{"compound": "tetragonal YIr₄Si₂", "space_group": "P4₂/mnm", "system": "193Ir Mössbauer parameters", "method": "r2SCAN", "isomer shift against Ir metal (Ir) [mm/s]": -0.12}
{"compound": "cubic Cs₂KIrI₆", "space_group": "Fm3̄m", "system": "193Ir Mössbauer parameters", "method": "r2SCAN+rVV10", "isomer shift against Ir metal (Ir) [mm/s]": -1.88, "quadrupole splitting (Ir) [mm/s]": 0.00}
{"compound": "orthorhombic MoNiIr₂", "space_group": "Pmmn", "system": "193Ir Mössbauer parameters", "method": "r2SCAN", "isomer shift against Ir metal (Ir) [mm/s]": 0.91}
{"compound": "Y3RhIr2Zn2Sn", "space_group": "Amm2", "system": "193Ir Mössbauer spectrum", "method": "r2SCAN", "isomer shift against Ir metal (Ir) [mm/s]": 1.73}
{"compound": "Mg3MnIr2", "space_group": "Fd-3m", "system": "193Ir Mössbauer spectrum", "method": "r2SCAN", "isomer shift against Ir metal (Ir) [mm/s]": 0.74}
{"compound": "rhombohedral Y₂Ni₁₅Ir₂", "space_group": "R3̄m", "system": "193Ir Mössbauer parameters", "method": "r2SCAN", "isomer shift against Ir metal (Ir) [mm/s]": 0.82}
{"compound": "C15 ScIr₂", "space_group": "Fd3̄m", "system": "193Ir Mössbauer parameters", "method": "r2SCAN", "isomer shift against Ir metal (Ir) [mm/s]": 1.13}
{"compound": "orthorhombic Ba₃IrZn₂", "space_group": "Pnma", "system": "193Ir Mössbauer parameters", "method": "r2SCAN", "isomer shift against Ir metal (Ir) [mm/s]": 1.46}
{"compound": "CaSnIrO6", "space_group": "P-31c", "system": "193Ir Mössbauer spectrum", "method": "r2SCAN", "isomer shift against Ir metal (Ir) [mm/s]": 0.90}
{"compound": "tetragonal NiIrGa₂", "space_group": "P4/mmm", "system": "193Ir Mössbauer parameters", "method": "r2SCAN", "isomer shift against Ir metal (Ir) [mm/s]": -0.95}
{"compound": "monoclinic La₄IrPdTe₂", "space_group": "P2/m", "system": "193Ir Mössbauer parameters", "method": "r2SCAN+rVV10", "isomer shift against Ir metal (Ir) [mm/s]": 3.68}
{"compound": "monoclinic AcIrF₇", "space_group": "P2₁", "system": "193Ir Mössbauer parameters", "method": "r2SCAN", "isomer shift against Ir metal (Ir) [mm/s]": -1.78}